DFT results

At the PET-OMat-S (machine-learned potential) level, Ba2RuFeO6 (Fm-3m) shows a volume of the conventional unit cell (Z = 4) of 530.4 Å³.